According to r²SCAN, Heusler Ru2CrSn has a threshold photon energy ħω_ib for interband absorption of 0.52 eV, a fraction of incident sunlight absorbed by an opaque specimen of 42 %, a luminous transmittance T_lum for a 10 nm thin film of 12 % and an average imaginary part of the interband relative permittivity (800–2500 nm) of 21. At the r²SCAN level, CoP3 (Im-3) shows a threshold photon energy ħω_ib for interband absorption of 1.57 eV, a fraction of incident sunlight absorbed by an opaque specimen of 57 %, a luminous transmittance T_lum for a 10 nm thin film of 27 % and an average imaginary part of the interband relative permittivity (800–2500 nm) of 0.40.